When the (10-10) facet of N2STi2 in P63/mmc, No. 194 (a half layer of S termination above TiN) is calculated with r²SCAN, the tensile surface stress averaged over directions is 2.5 N/m. We ran r²SCAN on the (001) surface of LaRhSn2 in Cmcm (ending in half a plane of LaSn2 over Sn) and found that its tensile surface stress averaged over directions is 1.4 N/m. We ran r²SCAN on the (0 0 1) facet of intermetallic Ti2Pt2GaBi in I-42d, No. 122 (a half layer of Pt termination above Ti) and found that its tensile surface stress averaged over directions is 1.9 N/m. We ran r²SCAN on the (0 1 0) facet of O16P5V2 in P2/c, No. 13 (2 O termination above 2 O) and found that its tensile surface stress averaged over directions is 1.3 N/m.